DFT results

Mg3CdO4 (Cmmm) | DFT-PBEsol | volume of the conventional unit cell 165.8 Å³ | number of formula units Z 2 | volume per atom 10.36 Å³
TaCaNO2 (P4mm) | SCAN | volume of the conventional unit cell (Z = 1) 66.90 Å³
rocksalt tantalum monocarbide (Fm-3m) | revTPSS | volume of the conventional unit cell (Z = 4) 88.00 Å³
Pt6Te5S (R32) | DFT-PBEsol | volume of the conventional unit cell (hexagonal axes) 742.1 Å³ | number of atoms in the cell 36
MgBF4Br (C2/c) | DFT-r2SCAN | volume of the conventional unit cell 429.0 Å³ | number of atoms in the cell 28 | volume per atom 15.32 Å³
PbIr2Th2 (P4/mbm) | DFT-r2SCAN | volume of the conventional unit cell (10 atoms) 236.1 Å³
AuCu3-type In3Sc | DFT-PBEsol | volume of the conventional unit cell (Z = 1) 88.15 Å³
CoBaSi (P4/nmm) | DFT-r2SCAN | volume of the conventional unit cell 155.3 Å³ | number of atoms in the cell 6
NiCoFe2 (Pmmm) | DFT-PBEsol | volume of the conventional unit cell 43.03 Å³ | number of formula units Z 1 | volume per atom 10.76 Å³
antimony tritelluride (P21/m) | r2SCAN+D4 | volume of the conventional unit cell 351.3 Å³ | number of formula units Z 2 | volume per atom 35.13 Å³
Ir2WV (Cmmm) | optB86b-vdW | volume of the conventional unit cell (8 atoms) 115.1 Å³ | volume per atom 14.39 Å³
AgSrAs (Immm) | DFT-PBEsol | volume of the conventional unit cell (12 atoms) 292.9 Å³
Ti2GeO (R3m) | MACE-MPA-0 (machine-learned potential) (remark: doubtful: it relaxed to a cell whose proportions differ from the given one's by over 8%) | volume of the conventional unit cell (hexagonal axes, Z = 3) 152.5 Å³
Hg3Hf5N3 (P3m1) | DFT-r2SCAN | volume of the conventional unit cell 176.8 Å³ | number of formula units Z 1
Nb3TiH8 (Pm-3m) | PET-OMAD-S (machine-learned potential) | volume of the conventional unit cell 90.21 Å³ | number of atoms in the cell 12
ZrHfGa6 (P4/mmm) | vdW-DF2 | volume of the conventional unit cell (8 atoms) 155.9 Å³ | volume per atom 19.49 Å³